compound	space group	functional	result
Mg8Pt2Cu	C2/m	r²SCAN	unit cell volume 407.0 Å³; number of atoms in the cell 22
Ca2 Ni1 Pt3	R-3m	PET-OMat-S (machine-learned potential)	unit cell volume (hexagonal axes, Z = 3) 324.8 Å³
B3 Ga5 Sb8	R3m	r²SCAN	unit cell volume (hexagonal axes) 1187 Å³; number of formula units Z 3
Ga1 Ge1 Rh1 Ru1	F-43m	OFR2	unit cell volume 216.7 Å³; number of atoms in the cell 16